DFT results

We ran r²SCAN on Hf4C3N [Pm-3m] (remark: doubtful: it includes the strain energy of another functional's geometry) and found that its ΔE_mix vs. Fm-3m HfC and Fm-3m HfN is -62.01 meV per atom.